{"formula": "RbAs4O6F", "sg": "P6/mmm", "xc": "r2SCAN+rVV10", "electron band mass [m0]": 1.60}
{"formula": "ordered PtSe₀.₅S₀.₅", "sg": "P4₂/mcm, No. 132", "xc": "r2SCAN+rVV10", "net magnetization [μB/atom]": 0.0}
{"formula": "AgHg3BiO6", "sg": "R-3c", "xc": "PBEsol", "formation energy from the elements [eV atom⁻¹]": -0.5}
{"formula": "CuBO₂", "sg": "I-42d, No. 122", "case": "substitutional silicon impurity at the boron site (Si_B)", "xc": "HSE06", "remark": "further charges may be stable", "(+1/-1) charge transition level above the VBM [eV]": 2.77, "(+1/-1) charge transition level below the CBM [eV]": 0.13}
{"formula": "L10 FePt", "sg": "P4/mmm, No. 123", "case": "6 GPa", "xc": "HSE06", "lowest optical-branch frequency at the BZ center (negative for an imaginary mode) [cm⁻¹]": 174.2}
{"formula": "orthorhombic perovskite HoGaO₃", "xc": "r²SCAN", "V/N [Å³/atom]": 11}
{"formula": "HfNbFe3Rh", "sg": "P4mm", "xc": "r²SCAN", "remark": "the magnetic order is undecided", "site magnetic moment (max.) [μ_B]": 2.83, "magnetization [T]": 0.00, "magnitude of the spin polarization at the Fermi level [%]": 0.00, "magnetic energy difference ΔE = E_other − E_FM (lowest-energy other order) [meV per magnetic atom]": -2}
{"formula": "a-SiO₂–Y₂O₃ (90.1 mol% SiO₂, 9.9 mol% Y₂O₃)", "xc": "r2SCAN+rVV10", "remark": "a learned potential made the glass", "volumetric mass density [g cm⁻³]": 2.796, "elastic modulus [GPa]": 69.839, "average number of nearest neighbors per cation": 4.319, "avg. bond length [Å]": 1.777, "formation energy [eV atom⁻¹]": -3.100}
{"formula": "ordered Zr₀.₇₅Ti₀.₂₅O₂", "sg": "P-43m, No. 215", "case": "5 GPa", "xc": "G0W0+BSE", "binding energy E_b of the lowest-energy direct exciton [eV]": 0.574, "first bright exciton energy E_X [eV]": 4.904, "refractive index at λ = 589 nm from the Bethe–Salpeter equation": 2.331}
{"formula": "hexagonal diamond Si", "sg": "P6₃/mmc, No. 194", "case": "electron carriers", "xc": "HSE06 + spin-orbit coupling", "(PF/τ)_max (300 K, abs(S) ≥ 100 μV/K) [×10¹⁰ W/(m K² s)]": 17, "(PF/τ)_max (600 K, abs(S) ≥ 100 μV/K) [×10¹⁰ W/(m K² s)]": 82}
{"formula": "WRu₂Os", "sg": "Ama2, No. 40", "xc": "r²SCAN", "bulk modulus B_0 [GPa]": 355}
{"formula": "CoPd", "sg": "Pmma, No. 51", "case": "biaxially strained by +3% in the (001) plane, cell otherwise fixed", "xc": "PBEsol+DMFT", "largest lasting magnetic moment of any d shell in the paramagnetic regime [μ_B]": 1.800, "highest instantaneous on-site magnetic moment of the d electrons [μ_B]": 1.956}
{"formula": "ScCuAuAl", "sg": "F-43m, No. 216", "xc": "r²SCAN", "plasma frequency [eV]": 5.16, "RMS Fermi velocity [×10⁵ m/s]": 6.72, "bulk resistivity × electron mean free path [×10⁻¹⁶ Ω m²]": 12.9}
{"formula": "Y₁₂Co₆Sn", "sg": "Im-3, No. 204", "xc": "r2SCAN + spin-orbit coupling", "m_L(Y) with spins along the a direction [μ_B]": -0.004, "m_L(Co) with spins along the a direction [μ_B]": 0.044}
{"formula": "Ba₃GeAs₄", "sg": "Pnma, No. 62", "xc": "r2SCAN + spin-orbit coupling", "r2SCAN band gap with spin-orbit coupling [eV]": 0.85}
{"formula": "Sc₂Sn", "sg": "Pnma, No. 62", "xc": "r²SCAN", "electric field gradient V_zz at Sn [×10²¹ V/m²]": 10.8, "Sn-site field-gradient asymmetry parameter": 0.55}
{"formula": "amorphous Ge22Sb22Se56", "xc": "r2SCAN+rVV10", "remark": "a learned potential made the glass; this method failed its lab check; its conductivities tend to be low", "Allen-Feldman thermal conductivity at 600 K [W/(m K)]": 0.163}
{"formula": "Li₂Pb₃ThTe₆", "sg": "C2/m, No. 12", "xc": "r2SCAN+rVV10", "closest Li–Te contact distance [Å]": 3.05, "closest Th–Te contact distance [Å]": 3.11, "closest Pb–Te contact distance [Å]": 3.20}
{"formula": "Mg2GaBiN4", "sg": "Pmc21", "xc": "PBEsol", "Debye temperature from elastic wave velocities [K]": 435.4}
{"formula": "In₄Se₃", "sg": "Pnnm, No. 58", "case": "substitutional phosphorus impurity at the selenium site (P_Se), at (0.35, 0.1, 0), Wyckoff 4g, synthesis conditions most conducive to this defect", "xc": "r2SCAN+rVV10 with HSE06 band edges", "midgap formation energy [eV]": 0.67}
{"formula": "CuAlSnSe₄", "sg": "I-4, No. 82", "case": "substitutional magnesium impurity at the copper site (Mg_Cu), Δμ at the growth limit of lowest defect ΔH_f", "xc": "r2SCAN+rVV10 with HSE06 band edges", "midgap formation energy [eV]": 0.46}
{"formula": "tetragonal InGaP₂(100) [zincblende (110)]/cubic PbSe(100) stack", "xc": "r2SCAN+rVV10", "W_sep [J/m^2]": 0.488, "smallest cross-interface atomic separation [Å]": 2.71, "interface dipole potential step ΔV [eV]": 0.532}
{"formula": "SrMg2Ag3", "sg": "P6/mmm", "xc": "r²SCAN", "spectral extent of optical hyperbolicity [eV]": 0.00, "mean interband ε″ (800–2500 nm)": 33}
{"formula": "gamma-Co₂SiO₄", "xc": "r2SCAN+U", "constant-volume specific heat capacity at 298 K [J g⁻¹ K⁻¹]": 0.588}
{"formula": "La₂AlN₃", "sg": "C2/c, No. 15", "case": "electron carriers", "xc": "r2SCAN + spin-orbit coupling", "Seebeck coefficient at 600 K and a carrier concentration of 1e+18 cm⁻³ [μV/K]": -663, "Seebeck coefficient at 600 K and a carrier concentration of 1e+19 cm⁻³ [μV/K]": -465, "Seebeck coefficient at 600 K and a carrier concentration of 1e+20 cm⁻³ [μV/K]": -271, "Seebeck coefficient at 600 K and a carrier concentration of 1e+21 cm⁻³ [μV/K]": -104}
{"formula": "InSb₂Se", "sg": "C2/m, No. 12", "xc": "r2SCAN+rVV10", "net magnetization [μB/atom]": 0.0}
{"formula": "Na3Ag4F8", "sg": "C2/m", "xc": "r²SCAN", "formation energy from the elements [eV atom⁻¹]": -1.9}
{"formula": "Hf3Nb2Mo3C4", "sg": "P3m1", "xc": "r²SCAN", "a [Å]": 3.131, "unit-cell parameter c [Å]": 19.96}
{"formula": "Y₃BeCrS₇", "sg": "P6₃, No. 173", "xc": "r2SCAN and HSE06", "elastic modulus c11 [GPa]": 106, "elastic modulus c12 [GPa]": 25.2, "elastic modulus c13 [GPa]": 38.1, "elastic modulus c33 [GPa]": 124, "elastic modulus c44 [GPa]": 45.3}
{"formula": "CdBe₂Se₃", "sg": "Fdd2, No. 43", "case": "vacant cadmium site (Va_Cd), Δμ at the growth limit of lowest defect ΔH_f", "xc": "r2SCAN with HSE06 band edges", "remark": "further charges may be stable", "midgap formation energy [eV]": 0.25}
{"formula": "BaNi₂In", "sg": "P6₃/mmc, No. 194", "xc": "r²SCAN", "average Bader volume per Ba atom [Å3]": 30.1, "average Bader volume per Ni atom [Å3]": 18.9, "average Bader volume per In atom [Å3]": 25.4}
{"formula": "Rh₅ZnGa₄", "sg": "P4/mmm, No. 123", "xc": "r²SCAN", "bulk modulus B_0 [GPa]": 209}